r2SCAN gives the Mo(Si) alloy at 600 K a free energy of segregation to grain boundaries of -0.974 eV, a segregation energy at the deepest site of -1.487 eV and a volume added per dissolved atom of -3.534 Å³.
r2SCAN gives the Cu(Ag) alloy at 450 K a free energy of segregation to grain boundaries of -0.385 eV, a segregation energy at the deepest site of -0.613 eV and a volume added per dissolved atom of 6.206 Å³.